Calculated properties

CoGaLu in No. 62; r2SCAN; ΔH_f -0.4 eV atom⁻¹